formula & space group & functional & result \\
\hline
B11 AgZr & - & DFT (PBEsol) & softest optical mode frequency at q = 0 (negative if unstable) 128.7 cm⁻¹; average linear thermal expansion coefficient at 300 K 9.690 ppm/K; Grüneisen γ(300 K) 1.690; C$_P$(T = 300 K) 49.46 J/(mol K); entropy (298.15 K) 75.74 J/(mol K) \\
RhZr$_2$ & P6$_2$22, hexagonal & a learned potential, harmonic, at constant volume, on a structure that the potential relaxed and DFT didn't & constant-volume heat capacity C$_V$ at 298 K (MLIP, harmonic approximation) 72.3 J/(mol K) \\